According to r2SCAN, LiSr<sub>3</sub>TaO<sub>6</sub> (space group R-3c) has a Frohlich coupling (hole) of 5.9 and a Frohlich coupling (electron) of 3.5. According to r2SCAN, W3MoSe8 (space group P-6m2) has a Frohlich coupling (hole) of 0.023 and a Frohlich coupling (electron) of 0.018. According to r2SCAN, BeCdSn<sub>2</sub>P<sub>4</sub> (space group I-4) has a Frohlich coupling (hole) of 0.20 and a Frohlich coupling (electron) of 0.18. At the r2SCAN level, MgMoN<sub>2</sub> (space group P6<sub>3</sub>/mmc) shows a Frohlich coupling (hole) of 0.28 and a Frohlich coupling (electron) of 0.46.